According to r2SCAN+U, Ni2GaSbO6 [R3] (at 600 K) has a median mean free path of heat-carrying phonons of 29 nm, a median vg of heat-carrying phonons of 3.6 km s⁻¹ and a median lifetime of the phonons responsible for heat conduction of 6.6 ps.
According to r²SCAN, orthorhombic Cu3Si [Pmmn, No. 59] has a plasma frequency along the a axis of 8.0 eV, a Drude plasma frequency along b of 7.1 eV and a ħω_p,c of 6.5 eV.
According to r²SCAN, a (0001)-oriented slab of CrAl3 (ca. 9 Å thick, outermost aluminum exchanged for zinc) has an average DOS within approximately ±0.2 eV of the Fermi level of 0.379 states/eV per atom, a spin polarisation near the Fermi level of 23.77 % and a largest single-site spin moment (m_max) of 3.876 Bohr magnetons.
According to r²SCAN, tetragonal Zr5Ni4P4 [I4/m, No. 87] has a mean Bader charge on zirconium atoms of 1.27 e, a mean Bader charge on nickel atoms of -0.13 e and a mean Bader charge on phosphorus atoms of -1.46 e.
At the r²SCAN level, cubic Na2LiAlH6 [Fm-3m, No. 225] shows a zz component of the Na electric-field-gradient tensor in its principal axis system of 0.00 ×10²¹ V/m², a zz component of the Li electric-field-gradient tensor in its principal axis system of 0.00 ×10²¹ V/m², a zz component of the Al electric-field-gradient tensor in its principal axis system of 0.00 ×10²¹ V/m², a zz component of the H electric-field-gradient tensor in its principal axis system of 0.75 ×10²¹ V/m², an EFG asymmetry parameter η at the H site of 0.00 and a magnitude of the H quadrupole coupling constant of 0.052 MHz.
At the HSE06 level, tetragonal HfZrRu2Sn2 [P-4m2, No. 115] shows a lowest zone-center optical phonon frequency (negative if imaginary) of -50.42 cm-1.
At the r²SCAN level, UFe8Al4 [I4/mmm] shows a modulus of elasticity in shear of 63.3 GPa, a modulus of elasticity of 162 GPa, a Poisson's ratio (μ) of 0.28, a D_calc of 7.29 g/cc, a B of 124 GPa and a universal anisotropy index A^U of 0.80.
According to HSE06, Am(BF4)2 [C2/m] has a computed minimum vertical gap between the valence and conduction bands of 3.38 eV and a computed SOC-corrected band gap of 2.58 eV.
According to r²SCAN, neutral antisite antimony on the indium sublattice (site 3 of 5) in monoclinic ordered InP0.4Sb0.6 [Cm, No. 8] (40-atom supercell) has a computed highest occupied to lowest unoccupied eigenvalue gap of 0.000 eV.
At the r2SCAN+U level, Ni2Mn3W(PO4)6 [P1] shows an electron occupation of the 3d subshell per nickel atom of 8.2, a VBM-referenced center of mass of the occupied Ni 3d partial DOS of -4.66 eV, an electron occupation of the 3d subshell per manganese atom of 4.9, a VBM-referenced center of mass of the occupied Mn 3d partial DOS of -3.63 eV, an electron occupation of the 5d subshell per tungsten atom of 3.0 and a VBM-referenced center of mass of the occupied W 5d partial DOS of -7.42 eV.
According to PBEsol, tetragonal B2AsP [P-4m2, No. 115] has an electron effective mass of 0.33 mₑ.
According to r²SCAN, hexagonal BaGa2O4 [P6_3, No. 173] has a spontaneous polarization of 0.0 μC cm⁻², a barrier height for polarisation switching, upper bound of 3.5 meV/atom, an upper limit on the depth of the polar energy well of 3.5 meV/atom and an E_nonpolar − E_polar of 3.5 meV/atom.
At the r2SCAN+rVV10 level, amorphous silicon-selenium (29 at.% Si and 71 at.% Se) (remark: a learned potential made the glass) shows a material density of 3.39 g/cc.
At the r2SCAN+rVV10 level, amorphous Si90Zr10 oxynitride with 76% N (remark: a learned potential made the glass) shows a vibrational specific heat (harmonic, T = 100 K) of 0.170 J/g·K, a vibrational specific heat (harmonic, T = 150 K) of 0.306 J/g·K, a vibrational specific heat (harmonic, T = 200 K) of 0.432 J/g·K, a vibrational specific heat (harmonic, T = 250 K) of 0.541 J/g·K, a vibrational specific heat (harmonic, T = 300 K) of 0.633 J/g·K and a vibrational specific heat (harmonic, T = 400 K) of 0.771 J/g·K.
According to r²SCAN, monoclinic BaLu2Si3O10 [P2_1/m, No. 11] has an energy spacing of the two uppermost valence bands of 0.00 eV.
At the r2SCAN+DMFT at 600 K with a fixed double counting, paramagnetic level, tetragonal Ti5Fe2GaC5 [P4/mmm, No. 123] (double counting: fixed, bands: r2scan, kelvin: 600) shows an Eg (DMFT, paramagnetic) of 0.0 eV, a maximum persistent local magnetic moment along one axis in the paramagnetic state (DMFT) of 1.20 Bohr magnetons and a highest DMFT-calculated instantaneous local moment along the quantization axis of 2.04 Bohr magnetons.